formula, space group, case, method, result
GeSbAsSe5, C2, -, r2SCAN+rVV10, magnetic moment 0.0 Bohr magnetons per atom
Ag2HgGeTe3Se, Cm, -, r2SCAN+rVV10, square root of the a-axis mean-square displacement of Ge at 298 K 0.130 Å; square root of the b-axis mean-square displacement of Ge at 298 K 0.117 Å; square root of the a-axis mean-square displacement of Te at 298 K 0.161 Å; square root of the b-axis mean-square displacement of Te at 298 K 0.148 Å
Ta4CoB, P4/mcc, -, DFT-r2SCAN, dNN(B–B) 2.47 Å; dNN(Co–Co) 2.47 Å; minimum Ta–B interatomic distance 2.48 Å
IrTe6Br3, R-3c, at 300 K, r2SCAN+rVV10, lattice contribution to the thermal conductivity parallel to a 0.49 W/(m K); κph ∥ b 0.49 W/(m K); phonon thermal conductivity parallel to c 2.2 W/(m K)